Calculated properties

NaErSe2 [R-3m] | HSE06 hybrid DFT (remark: other calculations of this phase find no net moment) | net magnetic moment: 3.0 μB/formula unit
Mo3Be [Cmcm] | r2SCAN meta-GGA | magnetic moment per formula unit: 0.00 μB
B2 TmMg | r2SCAN meta-GGA (remark: 4f moments left out) | magnetic moment: 0.00 μB per formula unit
In3TaO7 [P-1] | HSE06 hybrid DFT | net moment: 0.00 μB/formula unit
SmCuZnAs2 [P3m1] | r2SCAN+U (remark: 4f moments left out) | net moment m per formula unit: 0.00 μ_B
YBiTe₃ [No. 160] | r2SCAN+rVV10 | magnetic moment per formula unit: 0.00 μB
Pt₃P₄ [No. 166] | r2SCAN+rVV10 | magnetic moment: 0.00 μB per formula unit
KBr₂Cl [No. 62] | r2SCAN+rVV10 | net moment: 0.00 μB/formula unit
Na₂GeP₂Se₆ [No. 149] | r2SCAN+rVV10 | total magnetic moment per formula unit: 0.00 μB
Ti₃GaB₈ [No. 191] | r2SCAN meta-GGA | net moment: 0.00 μB/formula unit
Zr₃₆Ge₁₇BiN₁₈ [No. 187] | r2SCAN meta-GGA | total spin moment per formula unit: 0.00 μB
YCl [R-3m] | r2SCAN+D4 (remark: the magnetic order is undecided) | magnetic moment: 0.9 μB per formula unit
La₂Cu₂Sb₃As [No. 99] | r2SCAN+rVV10 | magnetic moment: 0.00 μB per formula unit
WMoO₄ [No. 26] | r2SCAN+U | magnetic moment: 4.00 μB per formula unit
strontium pyroborate (Sr₂B₂O₅) [No. 14] | r2SCAN meta-GGA | magnetic moment per formula unit: 0.00 μB
TiAg [Pm-3m] | DFT-LDA (remark: another spin order may be lower) | total spin moment per formula unit: 0.69 μB
HgInSbTe [No. 156] | r2SCAN meta-GGA | magnetic moment: 0.00 μB/formula unit
MnFe₃N₄ [No. 215] | r2SCAN meta-GGA | magnetic moment: 0.78 μB/formula unit
C₁₂H₁₄Cl₆N₂Pu [No. 2] | r2SCAN+rVV10 | net moment: 4.00 μB/formula unit
Hf2ZrVN4 [Pmmm] | MS1 (remark: another spin order may be lower) | total magnetic moment per formula unit: 2.18 μB
cubic perovskite RbUO₃ | mTASK (remark: other calculations of this phase find no net moment) | magnetic moment: 1.0 μB/formula unit
CaCuSi [Imm2] | r2SCAN meta-GGA | net moment: 0.00 μB/formula unit
Ba₅OS₄ [No. 166] | HSE06 hybrid DFT | magnetic moment: 0.00 μB/formula unit
PuNi3-type GdCo₃ | r2SCAN meta-GGA | total spin moment per formula unit: 3.17 μB
Sc₂MnCuSn₄ [No. 38] | v2-sregTM (remark: another spin order may be lower) | total magnetic moment: 2.33 μB/formula unit
Fe4Al3 [I4/mmm] | v2-sregTM (remark: other calculations of this phase find no net moment) | total spin moment per formula unit: 8.71 μB
B₄N₃F₃ [No. 189] | r2SCAN+rVV10 | magnetic moment: 0.00 μB per formula unit
Nb₂WVSe₈ [No. 65] | HSE06 hybrid DFT (remark: another spin order may be lower) | net moment: 1.75 μB/formula unit
CsNaSr₆Nb₁₆O₃₂ [No. 6] | r2SCANh | total magnetic moment: 0.00 μB/formula unit
YPt₂Si [No. 62] | r2SCAN meta-GGA | total spin moment per formula unit: 0.00 μB
Ag₂InAlO₄ [No. 164] | r2SCAN meta-GGA | net magnetisation: 0.00 μB per formula unit
TlFeCl₄ [No. 8] | r2SCAN+U+rVV10 | net magnetisation: 0.00 μB per formula unit